With Boltzmann equation in r2SCAN, with N's mass set to 7, we obtain for tetragonal ZnGeN₂ (I-42d) (temperature: 300, mass of: N, mass: 7.0) a r2SCAN Boltzmann-transport lattice thermal conductivity κ_lat at room temperature, averaged over x, y and z, with the mass of one element artificially changed of 74.10 W/m-K, a lattice thermal conductivity along the most conductive direction at room temperature (BTE, r2SCAN, atomic mass of one element changed) of 81.12 W/m-K, a smallest principal component of the lattice thermal conductivity tensor at room temperature from the Boltzmann transport equation with r²SCAN and a modified mass for one element of 70.59 W/m-K, a ratio of κph along the most conductive direction to that along the least conductive at room temperature with one element assigned a different mass (Boltzmann transport, r²SCAN meta-GGA) of 1.15, a direction-averaged κL at room temperature without isotope scattering (r2SCAN phonon BTE, modified atomic mass for one element) of 87.04 W/m-K and an average phonon linewidth-to-frequency ratio at room temperature from the r2SCAN Boltzmann transport equation with the mass of one element modified of 0.41 %.

With Boltzmann equation in r2SCAN, with Co's mass set to 55.9, we obtain for ZnCoS2 (P-4m2) (temperature: 300, mass of: Co, mass: 55.9) (remark: without scattering by spins) a r2SCAN Boltzmann-transport lattice thermal conductivity κ_lat at room temperature, averaged over x, y and z, with the mass of one element artificially changed of 41.59 W/m-K, a lattice thermal conductivity along the most conductive direction at room temperature (BTE, r2SCAN, atomic mass of one element changed) of 43.08 W/m-K, a smallest principal component of the lattice thermal conductivity tensor at room temperature from the Boltzmann transport equation with r²SCAN and a modified mass for one element of 38.62 W/m-K, a ratio of κph along the most conductive direction to that along the least conductive at room temperature with one element assigned a different mass (Boltzmann transport, r²SCAN meta-GGA) of 1.12, a direction-averaged κL at room temperature without isotope scattering (r2SCAN phonon BTE, modified atomic mass for one element) of 45.11 W/m-K and a κL along a at room temperature (BTE, r2SCAN, one element's mass modified) of 43.08 W/m-K.

Calculations on orthorhombic Ca₃Ge₂O₇ (Cmc2₁) (temperature: 300, grain: 20, mass of: Ge, mass: 118.7) with Boltzmann equation in r2SCAN, with Ge's mass set to 118.7 yield a r2SCAN Boltzmann-transport lattice thermal conductivity κ_lat at room temperature, averaged over x, y and z, with the mass of one element artificially changed of 4.91 W/m-K, a lattice thermal conductivity along the most conductive direction at room temperature (BTE, r2SCAN, atomic mass of one element changed) of 5.34 W/m-K, a smallest principal component of the lattice thermal conductivity tensor at room temperature from the Boltzmann transport equation with r²SCAN and a modified mass for one element of 4.35 W/m-K, a ratio of κph along the most conductive direction to that along the least conductive at room temperature with one element assigned a different mass (Boltzmann transport, r²SCAN meta-GGA) of 1.23, a direction-averaged κL at room temperature without isotope scattering (r2SCAN phonon BTE, modified atomic mass for one element) of 4.94 W/m-K and an average phonon linewidth-to-frequency ratio at room temperature from the r2SCAN Boltzmann transport equation with the mass of one element modified of 2.81 %.

Calculations on tetragonal AgZn₂GaS₄ (I-42m) (temperature: 300, mass of: Ag, mass: 65.4) with Boltzmann equation in r2SCAN, with Ag's mass set to 65.4 yield a r2SCAN Boltzmann-transport lattice thermal conductivity κ_lat at room temperature, averaged over x, y and z, with the mass of one element artificially changed of 6.76 W/m-K, a lattice thermal conductivity along the most conductive direction at room temperature (BTE, r2SCAN, atomic mass of one element changed) of 7.02 W/m-K, a smallest principal component of the lattice thermal conductivity tensor at room temperature from the Boltzmann transport equation with r²SCAN and a modified mass for one element of 6.26 W/m-K, a ratio of κph along the most conductive direction to that along the least conductive at room temperature with one element assigned a different mass (Boltzmann transport, r²SCAN meta-GGA) of 1.12, a direction-averaged κL at room temperature without isotope scattering (r2SCAN phonon BTE, modified atomic mass for one element) of 6.84 W/m-K and an average phonon linewidth-to-frequency ratio at room temperature from the r2SCAN Boltzmann transport equation with the mass of one element modified of 2.40 %.

Calculations on orthorhombic CuInSeS (I2₁2₁2₁) (temperature: 300, mass of: In, mass: 27.0) with Boltzmann equation in r2SCAN, with In's mass set to 27 yield a r2SCAN Boltzmann-transport lattice thermal conductivity κ_lat at room temperature, averaged over x, y and z, with the mass of one element artificially changed of 4.42 W/m-K, a lattice thermal conductivity along the most conductive direction at room temperature (BTE, r2SCAN, atomic mass of one element changed) of 4.58 W/m-K, a smallest principal component of the lattice thermal conductivity tensor at room temperature from the Boltzmann transport equation with r²SCAN and a modified mass for one element of 4.34 W/m-K, a ratio of κph along the most conductive direction to that along the least conductive at room temperature with one element assigned a different mass (Boltzmann transport, r²SCAN meta-GGA) of 1.06, a direction-averaged κL at room temperature without isotope scattering (r2SCAN phonon BTE, modified atomic mass for one element) of 4.45 W/m-K and an average phonon linewidth-to-frequency ratio at room temperature from the r2SCAN Boltzmann transport equation with the mass of one element modified of 2.80 %.